compound, symmetry, functional, result
C2GePb3, P63mc, DFT-PBEsol, cell volume V (Z = 2) 268.9 Å³; volume per atom 22.41 Å³
MgTe2Zn, P-4m2, HISS, volume of the conventional unit cell 247.5 Å³; number of formula units Z 2
BZr, Cmcm, hybrid DFT (HSE06), volume of the conventional unit cell (Z = 4) 107.5 Å³
AgBa4P, P2/m, DFT (LDA), unit cell volume (Z = 1) 260.5 Å³
F6K2NaRh, Fm-3m, DFT (r2SCAN), cell volume (40 atoms) 578.0 Å³
MgSn5Te6, C2/m, DFT (r2SCAN), volume of the conventional unit cell 755.2 Å³; number of formula units Z 2; volume per atom 31.47 Å³
Al4STe3, Pm-3m, DFT-PBEsol, volume of the conventional unit cell 181.6 Å³; number of atoms in the cell 8; volume per atom 22.70 Å³
Ni, Fm-3m, DFT-PBEsol, cell volume 41.55 Å³; number of atoms in the cell 4; volume per atom 10.39 Å³